RhTi<sub>2</sub> (space group Cmcm, No. 63) by r2SCAN => unit cell volume 182.9 Å³, number of atoms in the cell 12
Hf<sub>2</sub>MoSi<sub>2</sub> (space group P4/mbm, No. 127) by MACE-MPA-0 (machine-learned potential) => volume of the unit cell 165.5 Å³, number of atoms in the cell 10
ScTc (space group Pmma, No. 51) by r2SCAN => unit cell volume (4 atoms) 68.60 Å³
Y4HfZrSi2O14 (space group Cm) by LDA => conventional cell volume 617.9 Å³, number of formula units Z 2